Computed values

BLYP run on Ca2IrO4 (calcium iridium oxide) in I4/mmm (remark: doubtful: it includes the strain energy of another functional's geometry) finished: heat of formation = -2.05 eV/atom
r²SCAN run on (010) intermetallic YPd surface in Cmcm, Y termination above Pd finished: change in distance of the outermost Y atoms from the slab midplane on relaxation = -0.09 Å
r²SCAN run on intermetallic NaScPd6 in P4/mmm finished: net magnetization = 0.00 μB/atom
MACE-MPA-0 (machine-learned potential) run on AlGeO3 in P-31m finished: C44 = 47.47 GPa, VRH Poisson's ratio = 0.289, polycrystalline longitudinal elastic wave velocity vl = 7.637 km/s, polycrystalline shear wave velocity = 4.162 km/s, Debye temperature derived from elastic moduli = 600.7 K
r2SCAN+D3(BJ) run on Ga2AlP2As in P3m1 finished: mean atomic volume = 21.1 Å^3/atom
r2SCAN+rVV10 run on Ni2SnO4 (nickel tin oxide) in Fd-3m (remark: not the ground state) finished: me* = 0.33 m₀
r2SCAN+rVV10 with HSE06 band edges run on Ge2SiS4 in P2_1/c, antisite S on the Si sublattice (S_Si), under the most favorable growth conditions for the defect finished: formation energy for EF in the middle of the band gap = 2.63 eV
PBEsol run on ZrRhSi (zirconium rhodium silicide) in Pnma finished: average DOS within approximately ±0.4 eV of the Fermi level = 0.643 states/eV per atom, Voigt–Reuss–Hill shear modulus = 103.5 GPa, modulus of elasticity (Hill average) = 263.8 GPa, VRH Poisson's ratio = 0.275, polycrystalline longitudinal elastic wave velocity vl = 6.524 km/s, polycrystalline shear wave velocity = 3.635 km/s